First-principles data

| compound | symmetry | method | result |
|---|---|---|---|
| Li3Tb2HoSe6 | C2/m | r²SCAN | minimum Li–Se interatomic distance 2.83 angstrom; minimum Ho–Se interatomic distance 2.84 angstrom; minimum Tb–Se interatomic distance 2.86 angstrom |
| Zr2Co3Pt3 | Pmmm | r²SCAN | minimum Zr–Co interatomic distance 2.69 angstrom; minimum Co–Pt interatomic distance 2.71 angstrom |
| Sr2ZnTeS5 | Cmc21 | r²SCAN | minimum Zn–S interatomic distance 2.27 angstrom; minimum Te–S interatomic distance 2.48 angstrom; minimum Sr–S interatomic distance 2.93 angstrom |
| LiN3·H2O | P63/mcm | r²SCAN | minimum O–H interatomic distance 0.98 angstrom; N–N nearest-neighbor distance 1.17 angstrom; minimum Li–O interatomic distance 2.14 angstrom; minimum Li–N interatomic distance 2.21 angstrom |
| Y5TaRu6 | Immm | r²SCAN | minimum Ta–Ru interatomic distance 2.73 angstrom; minimum Y–Ru interatomic distance 2.82 angstrom |
| Hf2MnPd9 | P4/mmm | r²SCAN | minimum Hf–Pd interatomic distance 2.76 angstrom; minimum Mn–Pd interatomic distance 2.79 angstrom; Pd–Pd nearest-neighbor distance 2.79 angstrom |
| Fe3O2F4 | Pm | r²SCAN+U | minimum Fe–O interatomic distance 1.84 angstrom; minimum Fe–F interatomic distance 1.96 angstrom |
| Rb3La3US8 | R-3m | r²SCAN+rVV10 | minimum U–S interatomic distance 2.74 angstrom; minimum La–S interatomic distance 2.89 angstrom; minimum Rb–S interatomic distance 3.36 angstrom |
| Hf2Si | P-62m | r²SCAN | minimum Hf–Si interatomic distance 2.63 angstrom |
| KMo5O13 | P21 | r²SCAN+U | minimum Mo–O interatomic distance 1.80 angstrom; minimum K–O interatomic distance 2.70 angstrom |
| Cs2Pu3Se6 | C2/m | r²SCAN+rVV10 | minimum Pu–Se interatomic distance 2.88 angstrom; minimum Cs–Se interatomic distance 3.62 angstrom |
| C6H24Ba2N2NiO24 | P-1 | r²SCAN+U+rVV10 | minimum O–H interatomic distance 0.97 angstrom; minimum C–H interatomic distance 1.09 angstrom; minimum O–N interatomic distance 1.24 angstrom; minimum C–O interatomic distance 1.25 angstrom; minimum Ni–O interatomic distance 2.01 angstrom; minimum Ba–O interatomic distance 2.74 angstrom |
| Zn9GaAl2 | P4/mmm | r²SCAN | minimum Zn–Al interatomic distance 2.75 angstrom; Zn–Zn nearest-neighbor distance 2.75 angstrom; minimum Zn–Ga interatomic distance 2.76 angstrom |
| TaRh4In3 | P4/mmm | r²SCAN | minimum Ta–Rh interatomic distance 2.73 angstrom; minimum Rh–In interatomic distance 2.77 angstrom |
| double perovskite Sr2CdTeO6 | - | r²SCAN | minimum Te–O interatomic distance 1.93 angstrom; minimum Cd–O interatomic distance 2.27 angstrom; minimum Sr–O interatomic distance 2.51 angstrom |
| Mg2AgAu5 | I4/mmm | r²SCAN | minimum Ag–Au interatomic distance 2.89 angstrom; Au–Au nearest-neighbor distance 2.89 angstrom; minimum Mg–Au interatomic distance 2.89 angstrom |
| Y5ZnAl4 | P4/mmm | r²SCAN | minimum Y–Zn interatomic distance 3.08 angstrom; minimum Y–Al interatomic distance 3.12 angstrom |
| NiPdTe | Pnma | r²SCAN | minimum Ni–Te interatomic distance 2.50 angstrom; minimum Pd–Te interatomic distance 2.67 angstrom |
| C7H8Br3N | P21/c | r²SCAN+rVV10 | minimum H–N interatomic distance 1.05 angstrom; minimum C–H interatomic distance 1.08 angstrom; minimum C–N interatomic distance 1.35 angstrom; minimum C–Br interatomic distance 1.97 angstrom; minimum H–Br interatomic distance 2.21 angstrom |
| Y2CoRh | P4/mmm | r²SCAN | minimum Y–Co interatomic distance 2.95 angstrom; minimum Y–Rh interatomic distance 2.95 angstrom |
| HoAs | Fm-3m | r²SCAN | minimum Ho–As interatomic distance 2.89 angstrom |
| Rb3Y3HfSe8 | R-3m | r²SCAN+rVV10 | minimum Hf–Se interatomic distance 2.71 angstrom; minimum Y–Se interatomic distance 2.85 angstrom; minimum Rb–Se interatomic distance 3.39 angstrom |
| AuZn2Ga | P21/m | r²SCAN | Zn–Zn nearest-neighbor distance 2.55 angstrom; minimum Au–Ga interatomic distance 2.63 angstrom |
| YZn3Mn4O12 | Im-3 | r²SCAN+U | minimum Mn–O interatomic distance 1.92 angstrom; minimum Zn–O interatomic distance 2.01 angstrom; minimum Y–O interatomic distance 2.54 angstrom |